DFT results

trigonal Ag2ThAs2 in P-3m1, No. 164 was studied in HSE06, where its electronic dielectric constant equals 14.56, its lowest optical phonon frequency at Γ equals 69 cm^-1 and its maximum phonon frequency ω_max at Γ (with NAC) equals 200 cm^-1. Pb3I2Cl4 in R-3m was studied in r2SCAN, where its electronic dielectric constant equals 4.76. orthorhombic HfO5Cl2 in C222, No. 21 was studied in r2SCAN, where its electronic dielectric constant equals 3.03, its lowest optical phonon frequency at Γ equals -64 cm^-1 and its maximum phonon frequency ω_max at Γ (with NAC) equals 897 cm^-1. Within r2SCAN, rhombohedral Bi2GeTeSe3 in R3m, No. 160 is found to have an electronic dielectric constant of 21.70.